With r²SCAN, we obtain for Ho3Co2Ge4 (C2/m) a C44 of 55.5 GPa, a C55 of 53.7 GPa, a C66 of 82.3 GPa, a C15 of 8.0 GPa, a C25 of 10.4 GPa and a C35 of -17.8 GPa. Calculations on rhombohedral HfZrVS₆ (R3) (in the HfZrVSe₆ lattice) with SCAN+rVV10 yield a magnetization M of 0.1 μB/atom. With r²SCAN, we obtain for monoclinic Sr₃CuPtO₆ (C2/c) a mean Bader effective charge QB of Sr of 1.59 e, a mean Bader effective charge QB of Cu of 1.05 e, a mean Bader effective charge QB of Pt of 1.47 e and a mean Bader effective charge QB of O of -1.22 e. Calculations on a-Al₂O₃ with a Pt₃Lu overlayer with r²SCAN (remark: a learned potential made the glass) yield a vacuum work function of the separated metal slab of 4.08 eV and a rigid work of separation of 1.65 J/m².